{"formula": "orthorhombic Au₈GaSc₂", "sg": "Immm, No. 71", "xc": "DFT-r2SCAN", "colour parameter L*": 83, "CIELAB red-green coordinate a*": 0.00, "b* (CIELAB color)": 8, "chroma C*": 8}
{"formula": "tetragonal Ge₂TeZr₅", "sg": "I4/mcm, No. 140", "xc": "DFT-r2SCAN", "colour parameter L*": 74, "CIELAB red-green coordinate a*": 3, "b* (CIELAB color)": 2, "chroma C*": 4}
{"formula": "Rh3Pd2", "sg": "R-3m", "xc": "DFT-r2SCAN", "colour parameter L*": 91, "CIELAB red-green coordinate a*": 0.00, "b* (CIELAB color)": 3, "chroma C*": 3}
{"formula": "tetragonal AgCu₆Pd", "sg": "P4/mmm, No. 123", "xc": "DFT-r2SCAN", "colour parameter L*": 85, "CIELAB red-green coordinate a*": 1, "b* (CIELAB color)": 9, "chroma C*": 9}
{"formula": "Ba2NiTaO6", "sg": "Fm-3m", "xc": "r2SCAN+U", "colour parameter L*": 26, "CIELAB red-green coordinate a*": -7, "b* (CIELAB color)": -15, "chroma C*": 16}
{"formula": "tetragonal AuNbPd₁₄", "sg": "P4/mmm, No. 123", "xc": "DFT-r2SCAN", "colour parameter L*": 86, "CIELAB red-green coordinate a*": -1, "b* (CIELAB color)": 4, "chroma C*": 4}
{"formula": "tetragonal CuNi₃Zn₄", "sg": "I4/mmm, No. 139", "xc": "DFT-r2SCAN", "colour parameter L*": 78, "CIELAB red-green coordinate a*": 0.00, "b* (CIELAB color)": 14, "chroma C*": 14}
{"formula": "orthorhombic PdZn₄", "sg": "Cmmm, No. 65", "xc": "DFT-r2SCAN", "colour parameter L*": 86, "CIELAB red-green coordinate a*": 1, "b* (CIELAB color)": 4, "chroma C*": 5}
{"formula": "monoclinic Pd₅PtSc₄", "sg": "C2/m, No. 12", "xc": "DFT-r2SCAN", "colour parameter L*": 75, "CIELAB red-green coordinate a*": -1, "b* (CIELAB color)": 8, "chroma C*": 8}
{"formula": "Mg7Pd2Ga2", "sg": "C2/m", "xc": "DFT-r2SCAN", "colour parameter L*": 88, "CIELAB red-green coordinate a*": -1, "b* (CIELAB color)": -1, "chroma C*": 1}
{"formula": "cubic GeP₂", "sg": "Pa3̄, No. 205", "xc": "DFT-r2SCAN", "colour parameter L*": 76, "CIELAB red-green coordinate a*": 4, "b* (CIELAB color)": -1, "chroma C*": 4}
{"formula": "tetragonal Ge₄IrRh₃Sr₂", "sg": "P4̄m2, No. 115", "xc": "DFT-r2SCAN", "colour parameter L*": 71, "CIELAB red-green coordinate a*": 4, "b* (CIELAB color)": -2, "chroma C*": 4}
{"formula": "orthorhombic Al₄CaNi", "sg": "Cmcm, No. 63", "xc": "DFT-r2SCAN", "colour parameter L*": 81, "CIELAB red-green coordinate a*": 2, "b* (CIELAB color)": 0.00, "chroma C*": 2}
{"formula": "orthorhombic Ba₂In₃La", "sg": "Cmmm, No. 65", "xc": "DFT-r2SCAN", "colour parameter L*": 84, "CIELAB red-green coordinate a*": -3, "b* (CIELAB color)": 6, "chroma C*": 7}
{"formula": "rhombohedral Co₄GaMn₂Si", "sg": "R3̄m, No. 166", "xc": "DFT-r2SCAN", "colour parameter L*": 73, "b* (CIELAB color)": -9, "chroma C*": 9}
{"formula": "cubic Ga₄Pt₁₃Y₆", "sg": "Im3̄m, No. 229", "xc": "DFT-r2SCAN", "colour parameter L*": 73, "CIELAB red-green coordinate a*": 3, "b* (CIELAB color)": 1, "chroma C*": 3}
{"formula": "monoclinic CoNi", "sg": "C2/m, No. 12", "xc": "DFT-r2SCAN", "colour parameter L*": 86, "CIELAB red-green coordinate a*": 0.00, "b* (CIELAB color)": 1, "chroma C*": 1}
{"formula": "RhPtGe2", "sg": "Pmc21", "xc": "DFT-r2SCAN", "colour parameter L*": 77, "CIELAB red-green coordinate a*": -2, "b* (CIELAB color)": -1, "chroma C*": 2}
{"formula": "cubic MgRhRuSi", "sg": "F4̄3m, No. 216", "xc": "DFT-r2SCAN", "colour parameter L*": 72, "CIELAB red-green coordinate a*": -4, "b* (CIELAB color)": 2, "chroma C*": 4}
{"formula": "monoclinic Au₆Ba₂GaIn", "sg": "C2/m, No. 12", "xc": "DFT-r2SCAN", "colour parameter L*": 82, "CIELAB red-green coordinate a*": 0.00, "b* (CIELAB color)": 5, "chroma C*": 5}
{"formula": "Y2CuAu3", "sg": "P4mm", "xc": "DFT-r2SCAN", "colour parameter L*": 77, "CIELAB red-green coordinate a*": 3, "b* (CIELAB color)": 6, "chroma C*": 7}
{"formula": "YSc2Pd4Al", "sg": "R-3m", "xc": "DFT-r2SCAN", "colour parameter L*": 75, "CIELAB red-green coordinate a*": 3, "b* (CIELAB color)": 10, "chroma C*": 11}
{"formula": "cubic Mg₂₃PtY₆", "sg": "Fm3̄m, No. 225", "xc": "DFT-r2SCAN", "colour parameter L*": 87, "CIELAB red-green coordinate a*": 0.00, "b* (CIELAB color)": 0.00, "chroma C*": 0.00}
{"formula": "Sc2RhAu", "sg": "P4/mmm", "xc": "DFT-r2SCAN", "colour parameter L*": 69, "CIELAB red-green coordinate a*": 11, "b* (CIELAB color)": 16, "chroma C*": 19}
{"formula": "Pd2AuGe4", "sg": "R-3m", "xc": "DFT-r2SCAN", "colour parameter L*": 84, "CIELAB red-green coordinate a*": -2, "b* (CIELAB color)": 0.00, "chroma C*": 2}
{"formula": "orthorhombic Ca₃In₂Zn", "sg": "Cmmm, No. 65", "xc": "DFT-r2SCAN", "colour parameter L*": 81, "CIELAB red-green coordinate a*": 1, "b* (CIELAB color)": 2, "chroma C*": 2}
{"formula": "La4PdZn", "sg": "F-43m", "xc": "DFT-r2SCAN", "colour parameter L*": 86, "CIELAB red-green coordinate a*": -2, "b* (CIELAB color)": 8, "chroma C*": 8}
{"formula": "tetragonal Al₂FeRh", "sg": "P4/mmm, No. 123", "xc": "DFT-r2SCAN", "colour parameter L*": 79, "CIELAB red-green coordinate a*": 2, "b* (CIELAB color)": 14, "chroma C*": 14}
{"formula": "tetragonal Ba₃Ge₂Te₆", "sg": "I4/mmm, No. 139", "xc": "r2SCAN+rVV10", "colour parameter L*": 56, "CIELAB red-green coordinate a*": -5, "b* (CIELAB color)": 0.00, "chroma C*": 5}
{"formula": "orthorhombic Ag₂AlBaS₄", "sg": "I222, No. 23", "xc": "DFT-r2SCAN", "colour parameter L*": 41, "CIELAB red-green coordinate a*": 7, "b* (CIELAB color)": -9, "chroma C*": 11}
{"formula": "tetragonal IrMg₃Sr", "sg": "P4/nmm, No. 129", "xc": "DFT-r2SCAN", "colour parameter L*": 72, "CIELAB red-green coordinate a*": -1, "b* (CIELAB color)": -3, "chroma C*": 3}
{"formula": "trigonal La₂Pd₃RhSn₂", "sg": "P3m1, No. 156", "xc": "DFT-r2SCAN", "colour parameter L*": 70, "CIELAB red-green coordinate a*": 4, "b* (CIELAB color)": 1, "chroma C*": 4}